DFT results

| compound | space group | functional | result |
|---|---|---|---|
| ordered Ta0.5Nb0.5As0.25P0.75 | Cm, monoclinic | HSE03 | cell volume V (16 atoms) 256.6 Å³ |
| PbMgSnSe3 | P3m1 | PET-OMat-S (machine-learned potential) | unit cell volume 157.6 Å³; number of formula units Z 1; volume per atom 26.27 Å³ |
| AlCrO2Cl2 | Pmm2 | rVV10 | conventional cell volume (Z = 1) 93.61 Å³ |
| LiMgPdSn | P4_222, tetragonal | PET-OMat-S (machine-learned potential) | unit-cell volume 282.1 Å³; number of atoms in the cell 16 |